According to r²SCAN+D3(BJ), C22H15Br2O6P (P1) has a volume of 11.2 A^3/atom.

According to r2SCAN, O6Pd2PtZn (Cmmm) (remark: without LO-TO splitting) has a highest Γ-point phonon frequency of 736 cm-1.